r2SCAN run on CuMgVO5H (P212121, #19), temperature: 300 finished: four-phonon contribution to the total scattering rate of heat-carrying phonons at 300 K (BTE, r2SCAN) = 7.7 %, cutoff MFP giving half of the total lattice thermal conductivity at 300 K by the BTE with the r2SCAN meta-GGA = 27.8 nm
r2SCAN run on TiBa2O4 (P21/c, #14), neutral vacant Ti site (Va_{Ti}), in the titanium-rich limit finished: E_form = 12.6 eV